First-principles data

FrTmHgSe3 (space group #63) by r2SCAN+rVV10 → unit cell volume (24 atoms) 742.8 Å³, volume per atom 30.95 Å³
Ta2RuAl3 (space group R-3m) by LDA → unit cell volume (hexagonal axes) 266.9 Å³, number of formula units Z 3, volume per atom 14.83 Å³
Cs2RhBr5 (space group #107) by r2SCAN+rVV10 → unit cell volume (16 atoms) 584.6 Å³
ZrTaNb6 (space group #38) by HSE06 → unit cell volume (Z = 2) 294.8 Å³